Calculated properties

We ran PBEsol on cubic VFe2 in No. 227 (remark: doubtful) and found that its formation energy is -0.10 eV per atom.

We ran r2SCAN on the (011) face of orthorhombic SmCu6In6 in No. 71 and found that its work function is 4.25 eV.

We ran r2SCAN on monoclinic Pt8InAl2 in No. 12 and found that its width of hyperbolic range is 0.00 eV and its mean interband ε2 from 800 to 2500 nm is 46.

We ran r2SCAN+rVV10 on tetragonal AgPd in No. 123 (3/3 superlattice) and found that its density of states within about 0.4 eV of the Fermi level is 0.847 states/eV per atom, its Drude plasma energy (mean over directions) is 5.529 eV, its Drude plasma energy (in the basal plane) is 5.861 eV, its Drude plasma energy (along c) is 4.795 eV, its resistivity times mean free path, ρλ (mean over directions) is 9.402 10⁻¹⁶ Ω m² and its resistivity times mean free path, ρλ (in the basal plane) is 7.979 10⁻¹⁶ Ω m².

We ran r2SCAN on tetragonal Sc5In2Si in No. 140 and found that its magnetic moment is 0.08 μB per atom.

We ran r2SCAN on orthorhombic HfNiRuZn in No. 47 and found that its interband ε2 (0.5 eV) is 37, its interband ε2 (0.75 eV) is 34, its interband ε2 (1 eV) is 28, its interband ε2 (1.25 eV) is 31, its interband ε2 (1.5 eV) is 31 and its interband ε2 (2 eV) is 29.

We ran r2SCAN on monoclinic Pd6MnNiS8 in No. 10 (+0.5% axial strain in the [100] direction) and found that its density of states within about 0.4 eV of the Fermi level is 0.256 states/eV per atom, its spin polarisation near the Fermi level is 3.10 %, its largest spin moment on one atom is 3.984 μB, its energy relative to the unstrained cell is 0.124 meV/atom and its uniaxial stress, positive in tension is 0.478 GPa.

When amorphous Si88Li12 oxide is calculated with r2SCAN with HSE06's shift (remark: a learned potential made the glass), the calculated Tauc gap is 7.446 eV and the refractive index at 633 nm is 1.492.

We ran r2SCAN on tetragonal Mg2Ir2In in No. 127 and found that its interband ε2 (3 eV) is 15 and its interband ε2 (5 eV) is 8.0.

When delta-SrSiO3 is calculated with r2SCAN, the mean phonon frequency (Sr) is 137 cm-1, the mean phonon frequency (Si) is 585 cm-1 and the mean phonon frequency (O) is 486 cm-1.

We ran SevenNet-l3i5 (machine-learned potential) on hexagonal Mg3Ir2PtIn3 in No. 189 and found that its bulk modulus is 101 GPa.

We ran r2SCAN on monoclinic Sr3Cu2Sn4 in No. 12 and found that its permittivity at 633 nm (ε1) is 3.9 and its permittivity at 633 nm (ε2) is 15.

We ran HSE03 on the (11-20) face of trigonal MgPb2S2Se in No. 156 (thickness t = 6.1 Å) and found that its surface electron affinity is 3.74 eV.

When Sr4ZnO5 in I4/mmm is calculated with r2SCAN, the density is 5.168 g/cm³, the mean distance to the nearest neighbour is 2.318 Å, the lattice constant a is 3.599 Å, the lattice constant c is 24.60 Å and the mean distance from the Zn site to its 6 nearest neighbours is 2.395 Å.

When triclinic K2U3Te4O18 in No. 2 is calculated with r2SCAN, the electron mass (along b) is 18 m_e.

We ran RPA@r2SCAN on cubic TiMn4Mo in No. 216 and found that its formation energy is -0.13 eV per atom.

When hole transport in monoclinic Ba2GeO4 in No. 14 is calculated with r2SCAN + spin-orbit coupling, the highest power factor over relaxation time (300 K) is 5.7 ×10¹⁰ W/(m K² s).

We ran r2SCAN+rVV10 on tetragonal CsGaI4 in No. 82 and found that its nearest neighbours (Ga–I) is 2.56 Å and its nearest neighbours (Cs–I) is 4.01 Å.

We ran HSE06 on the (101) face of tetragonal Sr2Cu2ZnO2S2 in No. 139 (top layer S, then Cu, from the bulk band edges) and found that its surface ionization energy is 4.56 eV.

We ran r2SCAN+rVV10 on tetragonal Ba2NpSe2S2 in No. 139 and found that its cohesive energy is 5.15 eV/atom, its density is 5.51 g/cm³ and its formation energy with spin-orbit coupling is -2.162 eV/atom.

We ran r2SCAN + spin-orbit coupling on tetragonal WCo3Ni4 in No. 139 and found that its orbital moments (spins along c, Ni) is 0.033 μB and its orbital moments (spins along a, Ni) is 0.030 μB.

When FeAs3O9 in Cc (at 300 K) is calculated with r2SCAN+U, the cubic forces at classical thermal displacements percent of harmonic is 16, the four phonon percent of heat carrying phonons scattering is 24 and the tunnelling percent of conductivity is 21.

We ran r2SCAN on tetragonal NiCu2 in No. 139 (-1.6% axial strain in the [110] direction) and found that its lowest optical phonon at the zone centre (negative if imaginary) is 155.3 cm⁻¹.

When tetragonal Cr5Ir in No. 123 (at 4 GPa) is calculated with PBEsol+DMFT, the largest lasting moment of a d shell in the paramagnet is 0.394 μB, the largest instantaneous moment of a d shell is 2.010 μB and the mass enhancement of the quasiparticles is 1.298.

We ran r2SCAN on tetragonal CaY2Zn3 in No. 123 and found that its mean Bader basin volume (Ca) is 15.4 Å³, its mean Bader basin volume (Y) is 17.7 Å³ and its mean Bader basin volume (Zn) is 29.5 Å³.

We ran r2SCAN+rVV10 on F-43m AlSb(110) on P2/c InNbO4(110) and found that its work of separation is 1.06 J/m², its shortest distance across is 1.74 Å and its interface dipole is 0.32 eV.

When tetragonal LiAgAl2Se4 in No. 82 is calculated with r2SCAN, the bulk modulus is 48 GPa.

When tetragonal ErCuAs2 in No. 129 is calculated with r2SCAN, the electrons per atom (filled shells, Er 5d) is 2.2, the electrons per atom (filled shells, Cu 3d) is 9.7, the band centre from the Fermi level (filled shells, Cu 3d) is -3.05 eV, the electrons per atom (filled shells, As 4s) is 1.6, the band centre from the Fermi level (filled shells, As 4s) is -11.14 eV and the electrons per atom (filled shells, As 4p) is 3.7.

When rhombohedral PdPtAuB in No. 160 is calculated with r2SCAN, the absorption of a small sphere in water (400 to 700 nm) is 19 μm²/μm³ and the absorption of a small sphere in water (700 to 1350 nm) is 4.2 μm²/μm³.

When AgGaTe2 (101)/Si3Ge (112) [diamond structure (110)] is calculated with r2SCAN+rVV10, the work of separation is 1.16 J/m², the shortest distance across is 2.37 Å and the interface dipole is -0.38 eV.

We ran r2SCAN on LaRhAsN in P4/nmm and found that its electrons per atom (filled shells, La 5d) is 1.7, its band centre from the Fermi level (filled shells, La 5d) is -3.55 eV, its electrons per atom (filled shells, La 4f) is 0.2, its band centre from the Fermi level (filled shells, La 4f) is -2.64 eV, its electrons per atom (filled shells, Rh 4d) is 8.4 and its band centre from the Fermi level (filled shells, Rh 4d) is -3.53 eV.

We ran DD-r2SCANH with spin-orbit coupling on monoclinic CuAlSi2N4 in No. 7 and found that its calculated band gap is 4.43 eV.